| Crystal | Symmetry | Case | Theory | Remark | Result |
|---|---|---|---|---|---|
| AuHS | Aem2 | - | HSE06+D3 | - | lattice constant a 4.838 Å; lattice constant b 7.199 Å; lattice constant c 6.395 Å; density 6.860 g/cm³; mean distance to the nearest neighbour 1.667 Å; mean spacing of the layers 4.838 Å |
| GeSiC2 | R3m | +1% uniaxial strain along [0001] | DFT-r2SCAN | - | lattice constant a 3.151 Å; lattice constant c 16.33 Å; density 4.424 g/cm³; mean distance to the nearest neighbour 1.778 Å; shortest distance from Ge to its first shell of neighbours 1.970 Å; longest distance from Ge to its first shell of neighbours 1.970 Å |
| HfAg2Cl6 | P-31m | - | HSE06+D3 | - | lattice constant a 6.747 Å; lattice constant c 5.995 Å; density 4.264 g/cm³; mean distance to the nearest neighbour 2.527 Å; mean distance from Cl to its 3 nearest neighbours 2.671 Å |
| SnIn3Cu4 | Pmm2 | Ga_{In} center (site 2 of 3), site fraction 1/12 | DFT-r2SCAN | - | lattice constant a 3.441 Å; lattice constant b 4.145 Å; lattice constant c 9.739 Å; mean distance from the doped site to its 7 nearest neighbours 2.653 Å; change in volume per atom -1.397 % |
| Cr5Pt3 | Cmmm | - | DFT-PBEsol | doubtful | lattice constant a 7.313 Å; lattice constant b 7.638 Å; lattice constant c 3.808 Å |
| GaRh2CaSi | I4mm | - | DFT-r2SCAN | - | lattice constant a 4.150 Å; lattice constant c 10.08 Å; density 6.573 g/cm³; mean distance to the nearest neighbour 2.538 Å; shortest distance from Rh to its first shell of neighbours 2.342 Å; longest distance from Rh to its first shell of neighbours 2.474 Å |